Calculated properties

Task: estimate the r2SCAN+U+rVV10 result for AgCu2CoF8 (P1).
Answer: E above hull 67 meV/atom and ρ 5.26 g/cc

Q: What does r2SCAN+rVV10 give for PtCdBr5 (C2/c, No. 15)?
A: The E above hull is 41 meV/atom, the crystal binding energy relative to isolated atoms is 2.72 eV/atom and the ρ is 6.01 g/cc.

Q: What does r2SCAN give for Cm(HF)(BF4)2F (P21/m)?
A: The E above hull is 0.0 meV/atom, the crystal binding energy relative to isolated atoms is 5.17 eV/atom, the ρ is 4.54 g/cc, the net magnetisation is 0.00 μB per formula unit and the energy of formation including the spin-orbit interaction is -3.210 eV/atom.

Task: estimate the r2SCAN+U result for CuY2Ge2O8 (Cm, No. 8).
Answer: E above hull 3 meV/atom and ρ 5.53 g/cc

Q: What does r2SCAN give for PuNa2GeS4 (P2/m, No. 10)?
A: The E above hull is 101 meV/atom, the crystal binding energy relative to isolated atoms is 3.93 eV/atom, the ρ is 4.58 g/cc and the energy of formation including the spin-orbit interaction is -1.301 eV/atom.

Q: What does r2SCAN+U give for V2CaSrO6 (Pmc21, No. 26)?
A: The E above hull is 30 meV/atom and the ρ is 4.84 g/cc.

Q: What does r2SCAN give for AgMnO4 (P21/c)?
A: The E above hull is 75 meV/atom, the crystal binding energy relative to isolated atoms is 3.90 eV/atom and the ρ is 4.66 g/cc.
Measurements on it find a density of 4.49 g/cm³ (monoclinic).

Task: estimate the r2SCAN result for RhLi2K3F9 (P-3m1, No. 164).
Answer: E above hull 21 meV/atom, crystal binding energy relative to isolated atoms 3.96 eV/atom and ρ 3.34 g/cc

Task: estimate the r2SCAN+U result for Cu3MoO5(SO4) (Pnma).
Answer: E above hull 0.0 meV/atom and ρ 4.49 g/cc

Task: estimate the r2SCAN result for lanthanum copper oxyselenide (P4/nmm, No. 129).
Answer: E above hull 0.0 meV/atom, crystal binding energy relative to isolated atoms 5.52 eV/atom and ρ 6.81 g/cc

Q: What does r2SCAN give for delafossite NbCuN2?
A: The E above hull is 137 meV/atom, the crystal binding energy relative to isolated atoms is 5.56 eV/atom and the ρ is 6.18 g/cc.

Task: estimate the r2SCAN+rVV10 result for KPrS2 (R-3m) (remark: 4f levels left out).
Answer: E above hull 0.0 meV/atom and ρ 3.63 g/cc

Q: What does r2SCAN+rVV10 give for C4H8Cl4N3O2P3 (Cc, No. 9)?
A: The E above hull is 176 meV/atom, the crystal binding energy relative to isolated atoms is 4.13 eV/atom and the ρ is 1.91 g/cc.

Task: estimate the r2SCAN+U result for NiSb(PO4)2 (P21/m).
Answer: E above hull 118 meV/atom, ρ 4.28 g/cc and energy of formation including the spin-orbit interaction -1.968 eV/atom

Q: What does r2SCAN+U give for ReMoNa2O6 (P21/c, No. 14)?
A: The E above hull is 4 meV/atom, the ρ is 6.17 g/cc and the energy of formation including the spin-orbit interaction is -2.034 eV/atom.

Q: What does r2SCAN+rVV10 give for AuPb5Cl12 (C2/m, No. 12)?
A: The E above hull is 101 meV/atom, the crystal binding energy relative to isolated atoms is 3.14 eV/atom, the ρ is 5.18 g/cc and the energy of formation including the spin-orbit interaction is -1.103 eV/atom.

Task: estimate the r2SCAN+U result for ScMnRbF6 (P312, No. 149).
Answer: E above hull 40 meV/atom and ρ 3.08 g/cc

Task: estimate the r2SCAN result for Ti2LaKO6 (C2/c, No. 15).
Answer: E above hull 95 meV/atom, crystal binding energy relative to isolated atoms 6.37 eV/atom and ρ 3.70 g/cc

Task: estimate the r2SCAN result for GaCaB3O7 (Cmme, No. 67).
Answer: E above hull 4 meV/atom, crystal binding energy relative to isolated atoms 6.31 eV/atom and ρ 4.02 g/cc

Q: What does r2SCAN+rVV10 give for Ba4N2IBr (R-3m)?
A: The E above hull is 1 meV/atom, the crystal binding energy relative to isolated atoms is 4.08 eV/atom, the ρ is 5.42 g/cc and the energy of formation including the spin-orbit interaction is -1.399 eV/atom.

Task: estimate the r2SCAN result for Sn8O5(PO4)2 (C2/m).
Answer: E above hull 28 meV/atom, crystal binding energy relative to isolated atoms 4.74 eV/atom, ρ 5.39 g/cc and energy of formation including the spin-orbit interaction -1.699 eV/atom

Q: What does r2SCAN give for RuCs3F6 (C2/m, No. 12)?
A: The E above hull is 13 meV/atom, the crystal binding energy relative to isolated atoms is 3.97 eV/atom and the ρ is 4.73 g/cc.

Task: estimate the r2SCAN+rVV10 result for RbCu2P2S6 (P-1).
Answer: E above hull 88 meV/atom, crystal binding energy relative to isolated atoms 3.63 eV/atom and ρ 2.87 g/cc

Task: estimate the r2SCAN+U result for CrKRbO3 (P-1, No. 2).
Answer: E above hull 19 meV/atom and ρ 3.84 g/cc